Computed values

1. monoclinic Li$_{3}$Nd$_{2}$HoS$_{6}$ [C2/m]: DFT (r2SCAN) electron mass 3° off the ab-plane normal 0.54 m_0, electron effective mass perpendicular to that direction 0.46 m_0